{"compound": "titanium dioxide (TiO₂)", "space_group": "Pbcn", "observed": "TiO2 (anatase, I41/amd): smallest direct gap = 3.5 eV, band gap = 3.23 eV", "method": "HSE", "calculated least direct gap [eV]": 3.70, "calculated band gap with spin-orbit coupling [eV]": 3.70}
{"compound": "Be₂F₈RbV", "space_group": "R-3", "method": "r2SCAN+U", "site moments (V) [μB]": 1.55}
{"compound": "AsSe₆Sn₃", "space_group": "P2₁/m", "system": "recoil-free γ-ray resonance absorption by tin-119", "method": "r2SCAN+rVV10", "mean isomer shift against CaSnO3 or SnO2 [mm/s]": 2.53}
{"compound": "HfTaNbC3", "space_group": "Imm2", "method": "r²SCAN", "volume [Å³/atom]": 11.6}
{"compound": "SrTcO3", "space_group": "Pnma", "system": "at 300 K", "method": "r²SCAN", "lattice thermal conductivity within one 100 nm grain (a) [W/(m K)]": 4.2, "lattice thermal conductivity within one 100 nm grain (b) [W/(m K)]": 3.6, "lattice thermal conductivity within one 100 nm grain (c) [W/(m K)]": 3.9}
{"compound": "In₂NbTi", "space_group": "P4/mmm", "method": "r²SCAN", "energy of formation [eV/atom]": -0.17}
{"compound": "CuSn₂", "space_group": "Pnnm", "system": "at the lattice parameters of AuSn₂", "method": "HSE", "lowest optical phonon at the zone centre (negative if imaginary) [cm⁻¹]": 28.55}
{"compound": "Fe₂(S₂)(SO₄)₂·22H₂O", "space_group": "P-1", "method": "r2SCAN+rVV10", "shear modulus [GPa]": 7, "Young's modulus [GPa]": 19}